We ran r2SCAN on a (101)-oriented surface of Ag5Li2Mg2 (space group P-1) and found that its surface energy is 0.9 J m⁻².
We ran HSE06 on the (010) surface of Ba3Al2Se6 (space group C2/c) (ending in Ba over 2 Se, from the bulk band edges) and found that its VBM depth below vacuum is 4.3 eV.